## orthorhombic Sc6Si2Bi (No. 71)
r2SCAN results
mean Bader charge on scandium atoms: 1.06 e
mean Bader charge on silicon atoms: -2.14 e
mean Bader charge on bismuth atoms: -2.11 e

## trigonal Cs3Ca2HgF9 (No. 164)
r2SCAN results
mean Bader charge on cesium atoms: 0.91 e
mean Bader charge on calcium atoms: 1.67 e
mean Bader charge on mercury atoms: 1.31 e
mean Bader charge on fluorine atoms: -0.82 e

## tetragonal CsRb4CuO2Se (No. 123)
r²SCAN+rVV10 results
mean Bader charge on cesium atoms: 0.76 e
mean Bader charge on rubidium atoms: 0.78 e
mean Bader charge on copper atoms: 0.30 e
mean Bader charge on oxygen atoms: -1.33 e
mean Bader charge on selenium atoms: -1.50 e

## rhombohedral K4Ac3PaSe8 (No. 166)
r²SCAN+rVV10 results
mean Bader charge on potassium atoms: 0.80 e
mean Bader charge on actinium atoms: 1.96 e
mean Bader charge on protactinium atoms: 1.99 e
mean Bader charge on selenium atoms: -1.39 e

## monoclinic RbCuCrTe2S (No. 11)
r²SCAN+rVV10 results
mean Bader charge on rubidium atoms: 0.79 e
mean Bader charge on copper atoms: 0.20 e
mean Bader charge on chromium atoms: 1.23 e
mean Bader charge on tellurium atoms: -0.61 e
mean Bader charge on sulfur atoms: -1.00 e

## MgTi4Ru5 (P4/mmm)
r2SCAN results
mean Bader charge on magnesium atoms: 1.57 e
mean Bader charge on titanium atoms: 1.44 e
mean Bader charge on ruthenium atoms: -1.46 e

## triclinic Bi6CdO4(PO4)4 (No. 2)
r2SCAN results
mean Bader charge on bismuth atoms: 2.06 e
mean Bader charge on cadmium atoms: 1.44 e
mean Bader charge on phosphorus atoms: 3.86 e
mean Bader charge on oxygen atoms: -1.46 e

## orthorhombic AgSb2Te3 (No. 71)
r²SCAN+rVV10 results
mean Bader charge on silver atoms: 0.20 e
mean Bader charge on antimony atoms: 0.43 e
mean Bader charge on tellurium atoms: -0.35 e

## triclinic C22H26N4O2S2 (No. 2)
r²SCAN+rVV10 results
mean Bader charge on carbon atoms: 0.22 e
mean Bader charge on hydrogen atoms: 0.11 e
mean Bader charge on oxygen atoms: -1.22 e
mean Bader charge on nitrogen atoms: -1.30 e
mean Bader charge on sulfur atoms: -0.04 e

## TaV6W5 (Immm)
r2SCAN results
mean Bader charge on tantalum atoms: 0.15 e
mean Bader charge on vanadium atoms: 0.67 e
mean Bader charge on tungsten atoms: -0.83 e

## tetragonal CoAl2 (No. 139)
r2SCAN results
mean Bader charge on cobalt atoms: -2.34 e
mean Bader charge on aluminum atoms: 1.17 e

## orthorhombic TaMo (No. 65)
r2SCAN results
mean Bader charge on tantalum atoms: 0.34 e
mean Bader charge on molybdenum atoms: -0.34 e

## triclinic C14H9O10S2Yb (No. 2)
r²SCAN+rVV10 results
mean Bader charge on ytterbium atoms: 2.30 e
mean Bader charge on hydrogen atoms: 0.29 e
mean Bader charge on carbon atoms: 0.11 e
mean Bader charge on oxygen atoms: -1.34 e
mean Bader charge on sulfur atoms: 3.42 e

## gamma-LiV2O5
r²SCAN+U results
mean Bader charge on lithium atoms: 0.92 e

## monoclinic Bi2NiInO6 (No. 7)
r²SCAN+U results
mean Bader charge on bismuth atoms: 2.03 e
mean Bader charge on nickel atoms: 1.35 e
mean Bader charge on indium atoms: 1.93 e
mean Bader charge on oxygen atoms: -1.22 e

## FrCoTaO2F4 (C2)
r²SCAN+U results
mean Bader charge on francium atoms: 0.95 e
mean Bader charge on cobalt atoms: 1.55 e
mean Bader charge on tantalum atoms: 3.08 e
mean Bader charge on oxygen atoms: -1.22 e
mean Bader charge on fluorine atoms: -0.79 e

## orthorhombic Ni3Te2 (No. 72)
r2SCAN results
mean Bader charge on nickel atoms: 0.06 e
mean Bader charge on tellurium atoms: -0.09 e

## monoclinic Sc5AsSe5 (No. 12)
r2SCAN results
mean Bader charge on scandium atoms: 1.70 e
mean Bader charge on arsenic atoms: -1.81 e
mean Bader charge on selenium atoms: -1.34 e

## Sn2P2S6 (R-3)
r²SCAN+rVV10 results
mean Bader charge on tin atoms: 1.10 e
mean Bader charge on phosphorus atoms: 1.27 e
mean Bader charge on sulfur atoms: -0.79 e

## triclinic BaIn4 (No. 2)
r2SCAN results
mean Bader charge on barium atoms: 1.21 e
mean Bader charge on indium atoms: -0.30 e

## monoclinic MnAlBr6 (No. 12)
r²SCAN+U+rVV10 results
mean Bader charge on manganese atoms: 1.42 e
mean Bader charge on aluminum atoms: 2.36 e
mean Bader charge on bromine atoms: -0.63 e

## SrMnO2Br (Cmcm)
r²SCAN+U results
mean Bader charge on strontium atoms: 1.64 e
mean Bader charge on manganese atoms: 1.72 e
mean Bader charge on oxygen atoms: -1.27 e
mean Bader charge on bromine atoms: -0.81 e

## Zn11In (I41/amd)
r2SCAN results
mean Bader charge on zinc atoms: -0.03 e
mean Bader charge on indium atoms: 0.35 e

## Y2Mn3Si5 (P4/mnc)
r2SCAN results
mean Bader charge on yttrium atoms: 1.62 e
mean Bader charge on manganese atoms: 0.13 e
mean Bader charge on silicon atoms: -0.73 e